Calculated properties

With r2SCAN+rVV10, we obtain for the (10-10) surface of Sr5As3H (space group P63/mcm) (ending in As over Sr) an empty surface states below conduction bottom of 0.51 eV and a tensile surface stress averaged over directions of 0.0 N/m.
Calculations on the C16H6O8Zn2 (110) surface (space group No. 15) (O-terminated, with O and H beneath) with r2SCAN+rVV10 yield an empty surface states below conduction bottom of 0.11 eV and a tensile surface stress averaged over directions of -0.4 N/m.
With r2SCAN+rVV10, we obtain for the Ba1 Bi2 Mg2 (0001) surface (space group No. 164) (terminated by half a plane of Ba, with Bi beneath) (remark: The ionisation energy lies outside the usual range, so it may be wrong) an empty surface states below conduction bottom of 0.49 eV and a tensile surface stress averaged over directions of -0.1 N/m.
Calculations on the (10-2) surface of Na2BeGeO4 (space group P21/c) (ending in Na over O) with DFT-r2SCAN yield an empty surface states below conduction bottom of 0.12 eV and a tensile surface stress averaged over directions of 0.3 N/m.